Computed values

- LiBC4O8 in Pnma, orthorhombic: r2SCAN energy above hull 115 meV/atom, cohesive energy 5.86 eV/atom, density 2.03 g/cm³
- Li2ZnGeF6 in R3: r2SCAN energy above hull 136 meV/atom, cohesive energy 3.99 eV/atom, density 3.99 g/cm³
- BiScSe3 in R3m, rhombohedral: r2SCAN+rVV10 energy above hull 42 meV/atom, cohesive energy 4.14 eV/atom, density 6.17 g/cm³, formation energy with spin-orbit coupling -1.115 eV/atom
- Ba2NiUO6 in Fm-3m, cubic: r2SCAN+U energy above hull 0.0 meV/atom, density 7.61 g/cm³
- NiMn2O6 in C2/m, monoclinic: r2SCAN+U+rVV10 energy above hull 146 meV/atom, density 4.79 g/cm³
- Na3UF8 in I4/mmm, tetragonal: r2SCAN+U energy above hull 0.0 meV/atom, density 4.83 g/cm³
- C18H15Br2Sb in Fdd2, orthorhombic: r2SCAN+rVV10 energy above hull 197 meV/atom, cohesive energy 4.97 eV/atom, density 2.03 g/cm³, formation energy with spin-orbit coupling 0.014 eV/atom
- Ca5Si2N6 in C2/c: r2SCAN energy above hull 0.0 meV/atom, cohesive energy 5.08 eV/atom, density 3.07 g/cm³